Calculated properties

| formula | symmetry | case | functional | remark | result |
|---|---|---|---|---|---|
| RbTmTe4 | P4/nbm | - | r2SCAN+rVV10 shifted to the HSE06 gap | 4f levels left out | calculated excess of the optical onset over the energy gap 1.27 eV; direct absorption onset at α = 10 μm⁻¹ 1.95 eV; direct contribution to the absorption coefficient at 589 nm 14 per μm; ideal solar cell efficiency η (thickness L = 0.5 μm, direct absorption) 5.1 % |
| SrAg2Ge2 | I4/mmm | - | r²SCAN | - | rms vibrational amplitude of strontium along a single axis at T = 0 K 0.044 Å; rms vibrational amplitude of silver along a single axis at T = 0 K 0.045 Å; rms vibrational amplitude of germanium along a single axis at T = 0 K 0.044 Å |
| InGeSbTe3 | P3m1 | - | WC | doubtful: the gap is so narrow that the bands may be crossed or inverted | calculated E_g 0.11 eV |
| 4H-SiC | P63mc | Al on Si's site next to a vacancy of Si | HSE | Al_Si–v_Si(-4) may not be converged; Al_Si–v_Si can rearrange into a lower defect; v_Si can rearrange into a lower defect | association energy for Al(Si) (q = -1) + v(Si) (q = -3) -> (Al(Si)–v(Si)) (q = -4) (energy released on pairing) -1.16 eV |
| ZrTiTa2Mo6 | Amm2 | - | r²SCAN | - | cell volume per atom 16.6 A^3/atom |
| Sc3Ga2 | P4/mbm | - | r²SCAN | - | R(450 nm) 38 %; R(550 nm) 44 %; R(633 nm) 58 %; R(650 nm) 60 % |
| BaTiV2O8 | C2/m | - | r²SCAN | - | single-crystal elastic constant C11 63.5 GPa; single-crystal elastic constant C12 41.4 GPa; single-crystal elastic constant C13 27.7 GPa; single-crystal elastic constant C22 167 GPa; single-crystal elastic constant C23 54.8 GPa; single-crystal elastic constant C33 110 GPa |
| Ba2LaMnTe5 | Cmc21 | - | r2SCAN+rVV10 | - | Bader partial charge averaged over Ba sites 1.41 e; Bader partial charge averaged over La sites 1.74 e; Bader partial charge averaged over Mn sites 0.89 e; Bader partial charge averaged over Te sites -1.09 e |